| Compound | Symmetry | Method | Remark | Maximum zone-center phonon frequency (no LO-TO splitting) [cm^-1] |
|---|---|---|---|---|
| trigonal CaMn<sub>2</sub>Bi<sub>2</sub> | P-3m1, No. 164 | r²SCAN+rVV10 | without LO-TO splitting | 195 |
| Y2Pt2In | Immm | PBEsol | without LO-TO splitting | 186 |
| trigonal KRhS<sub>2</sub> | P-3m1, No. 164 | PET-OMAD-S (machine-learned potential) | without LO-TO splitting | 323 |
| C15Bi2O15W3 | P-1 | rVV10 | without LO-TO splitting | 2043 |